Simulation summary

Task: estimate the r2SCAN result for monoclinic TiAlN2 [Cm].
Answer: unit cell volume (Z = 8) 336.8 Å³ and volume per atom 10.52 Å³